Simulation summary

## HfZrIr2Co2Tl2 (P-4m2, tetragonal)
r²SCAN results
unit cell volume: 134.9 Å³
number of formula units Z: 1

## MgCu5Ga7 (Imm2, orthorhombic)
r²SCAN results
unit cell volume: 378.0 Å³
number of atoms in the cell: 26
volume per atom: 14.54 Å³